Simulation summary

With BEEF-vdW, we obtain for ScTa$_{6}$Ge in Cmcm, no. 63 (compare: mixture) an energy of formation ΔE$_{f}$ at the BEEF-vdW level of -0.182 eV atom⁻¹, a formation energy uncertainty from the BEEF-vdW ensemble of 0.036 eV atom⁻¹, an ensemble error estimate for the energy with respect to the mixture of competing phases of 26 meV atom⁻¹ and an ensemble probability of stability against decomposition into its competing phases of 11 %.